GGA-PBEsol gives anatase HfO2 a birefringence (extraordinary less ordinary index) of -0.025.